First-principles data

r²SCAN run on NiAgSb2 [P-3m1] finished: unit cell volume = 82.32 Å³, number of formula units Z = 1
PET-OMat-S (machine-learned potential) run on Sr3Ag2Zn2P4 [P-3m1] finished: unit cell volume (Z = 1) = 250.1 Å³, volume per atom = 22.74 Å³
AM05 run on Au2CdSiSe2Te2 [C2] finished: unit cell volume = 425.3 Å³, number of atoms in the cell = 16
r2SCAN+D4 run on Rb2Ca2SbBi [P4mm] finished: unit cell volume = 249.8 Å³, number of atoms in the cell = 6
r2SCAN+U run on Cs2U(BO3)2 [R-3m] finished: unit cell volume (hexagonal axes, Z = 3) = 559.0 Å³
PET-OMAD-S (machine-learned potential) run on SrMgCu2Ga2 [P-3m1] finished: unit cell volume (Z = 1) = 114.8 Å³, volume per atom = 19.13 Å³
r2SCAN+rVV10 run on Cs2Rb2KCuSb2 [R-3m] finished: unit cell volume (hexagonal axes) = 954.7 Å³, number of formula units Z = 3
BLYP run on BaAg5 [F-43m] finished: unit cell volume (24 atoms) = 591.7 Å³
r²SCAN run on Rh5Sn [Cmmm] finished: unit cell volume = 175.8 Å³, number of atoms in the cell = 12
r2SCAN+rVV10 run on Sb3Te2S2 [C2/m] finished: unit cell volume = 411.9 Å³, number of atoms in the cell = 14
TM run on SrZn2GaSi [I4mm] finished: unit cell volume (10 atoms) = 188.3 Å³
r²SCAN run on Zr2CP [P-3m1] finished: unit cell volume (4 atoms) = 62.97 Å³
PET-MAD-S 1.6 (machine-learned potential) run on Bi3AlN4 [P-43m] finished: unit cell volume = 141.8 Å³, number of formula units Z = 1
AM05 run on Ca4Pd3PtZn2 [C2] finished: unit cell volume = 412.3 Å³, number of formula units Z = 2
r2SCAN+rVV10 run on ScMnFe3Co [R3m] finished: unit cell volume (hexagonal axes, 18 atoms) = 242.6 Å³
r²SCAN run on Cu2Mg2O3 [Pmn21] finished: unit cell volume = 410.8 Å³, number of formula units Z = 6, volume per atom = 9.780 Å³